Calculated properties

Within r2SCAN with HSE06 band edges, Cu vacancy in Cu3VSe4 (space group P-43m) (in the growth that favours it most) is found to have a defect formation enthalpy with the Fermi energy at midgap of 0.12 eV.
In6TeO12 (space group R-3, #148) was studied in r²SCAN, where its hole effective mass m_h* in the (001) plane equals 9.3 mₑ and its c-axis hole mass m_h,c equals 8.0 mₑ.
CaNiSi (space group P4/nmm, #129) was studied in r²SCAN, where its average volume per atom equals 18 Å^3/atom.
Y2Rh2Ge (space group C2/c, #15) was studied in r²SCAN, where its theoretical E_gap equals 0.0 eV.